Calculated properties

Within r2SCAN, Ti2Ba3O7 (Fmm2, no. 42) is found to have a net magnetic moment μ of 0.0 μ_B/atom.
Within r2SCAN, Pd5CrMg2 (Pbam, no. 55) is found to have a net magnetic moment μ of 0.0 μ_B/atom.